Computed values

With HSE06 + SOC, we obtain for p-type conduction in scandium oxysulphide (P-3m1) a Seebeck coefficient at 300 K (doping 1e+18 per cm³) of 578 μV/K, a Seebeck coefficient at 300 K (doping 1e+19 per cm³) of 382 μV/K, a Seebeck coefficient at 300 K (doping 1e+20 per cm³) of 202 μV/K and a Seebeck coefficient at 300 K (doping 1e+21 per cm³) of 57 μV/K.
With r2SCAN+rVV10, we obtain for La$_{2}$SSb$_{2}$Te (P4mm) a mean interband ε2 from 800 to 2500 nm of 6.6.